Computed values

crystal	symmetry	method	result
La3Pd4Si2	C2/m	r2SCAN	C44 19.8 GPa; C55 33.4 GPa; C66 14.3 GPa; C15 -10.1 GPa; C25 -18.2 GPa; C35 -7.9 GPa
C7H9NO2	P-1	r2SCAN+rVV10	conduction-band density-of-states effective mass 9.1 mₑ; effective density of states for electrons at room temperature 6.9e+20 cm^-3; CB1–CB2 separation 0.22 eV; hole effective mass 5.5 mₑ; density-of-states mass md* for holes 7.5 mₑ; valence band effective density of states Nv at room temperature 5.1e+20 cm^-3